Computed values

r2SCAN meta-GGA predicts that Ba$_{2}$PBr (R$\bar{3}$m, rhombohedral) has an electronic part of the relative permittivity at the r²SCAN level of 5.14.